DFT (r2SCAN) run on Tm5Ru2 (space group C2/c, monoclinic) finished: elastic constant C44 = 41.9 GPa, elastic constant C55 = 40.2 GPa, elastic constant C66 = 24.5 GPa, elastic constant C15 = 2.2 GPa, elastic constant C25 = -4.7 GPa, elastic constant C35 = 0.2 GPa
DFT (r2SCAN) run on RbAlF4 (space group P4/mmm) finished: energy above the hull (EAH) = 0.0 meV/atom, crystal binding energy relative to isolated atoms = 4.96 eV per atom, ρ = 3.73 g/cm^3
DFT (r2SCAN) run on LiAlSi4O10 petalite (remark: without LO-TO splitting) finished: highest Γ-point phonon frequency = 1213 cm^-1
DFT (r2SCAN) run on YNi4Au (space group F-43m, cubic) finished: imaginary part of the interband dielectric function at 0.5 eV = 61, imaginary part of the interband dielectric function at 0.75 eV = 46, imaginary part of the interband dielectric function at 1 eV = 52, imaginary part of the interband dielectric function at 1.25 eV = 41, imaginary part of the interband dielectric function at 1.5 eV = 39, imaginary part of the interband dielectric function at 2 eV = 24
r²SCAN with HSE06 band edges run on YNi3/ZnO(0001) (remark: this method failed its lab check) finished: Schottky barrier to the conduction band = -0.99 eV, Schottky barrier to the valence band = 3.49 eV
r²SCAN+U run on BiFeIn2O6 (space group R3, rhombohedral), temperature: 300 K finished: wavenumber below which modes carry 50% of the heat in a polycrystal with 100 nm grains = 56 cm^-1, wavenumber below which modes carry 90% of the heat in a polycrystal with 100 nm grains = 201 cm^-1
PBEsol+DMFT run on ScPdGa (space group Pnma) finished: largest lasting magnetic moment of any d shell in the paramagnetic regime = 0.000 μB, maximum short-time (τ = 0) d-shell moment = 0.776 μB, QP mass enhancement = 1.006
DFT (r2SCAN) run on TaIr2Cu (space group I4/mmm, tetragonal), (001) in-plane biaxial strain of +0.8% finished: out-of-plane strain normal to (001) = -1.107 %